CoFeCe in Imma / r2SCAN meta-GGA / density: 8.85 g/cm³ / energy above competing phases: 127 meV/atom / cohesive energy: 4.48 eV/atom / states at Fermi level: 1.03 per eV per atom
Ni9Mg2Y in R-3m / r2SCAN meta-GGA / rms displacement at 298 K (Y, c): 0.086 Å / rms displacement at 298 K (Y, perpendicular to c): 0.074 Å / rms displacement at 298 K (Mg, c): 0.086 Å / rms displacement at 298 K (Mg, perpendicular to c): 0.086 Å / rms displacement at 298 K (Ni, c): 0.070 Å / rms displacement at 298 K (Ni, perpendicular to c): 0.076 Å
Mn2HoO5 in Pbam / r2SCAN+U / mean electron effective mass: 4.50 m_e
Ir5CoMg2B2 in P4/mbm / r2SCAN meta-GGA / shear modulus: 103 GPa / Young's modulus: 271 GPa / Poisson ratio: 0.31 / density: 14.2 g/cm³ / hydrostatic bulk modulus: 236 GPa / universal anisotropy index: 0.41